| Compound | Space group | Theory | Atomic volume [Å³ per atom] |
|---|---|---|---|
| Be2GeO4 | I-42d, #122 | HSE06 hybrid DFT | 8.6 |